First-principles data

| Crystal | Space group | Functional | Remark | Result |
|---|---|---|---|---|
| KGaSi | P6_3/mmc | DFT-r2SCAN | - | magnetic moment 0.00 μB/formula unit |
| PdBrCl | P-1 | r2SCAN+rVV10 | - | net moment per formula unit 0.00 μB |
| Sc2MnFeCGe2 | Cm | BLYP | other calculations of this phase find no net moment | net moment per formula unit 1.06 μB |
| Y4Fe4Co12B3C | P-6m2 | DFT-r2SCAN | the magnetic order is undecided | net moment per formula unit 0.00 μB |
| BaSmO(BO3) | P-6m2 | DFT-r2SCAN | 4f moments left out | net moment 0.00 μB/formula unit |
| FeNiAl2 | Fm-3m | DFT-PBEsol | - | total magnetic moment per formula unit 0.01 μB |
| TlMnInBr4 | P2_1/m | r2SCAN+U+rVV10 | - | total spin moment 0.00 μB/formula unit |
| Ca3LaGaSb4 | C2/m | DFT-r2SCAN | - | magnetic moment per formula unit 0.00 μB |
| Bi2In2Se5 | P3m1 | r2SCAN+rVV10 | - | total magnetic moment 0.00 μB/formula unit |
| ScInS3 | Cmc2_1 | HSEsol | - | magnetic moment 0.00 μB per formula unit |
| IrTeI | F-43m | r2SCAN+D4 | - | magnetic moment per formula unit 0.00 μB |
| Sc2IrCo | Fm-3m | DFT-r2SCAN | - | magnetic moment per formula unit 0.42 μB |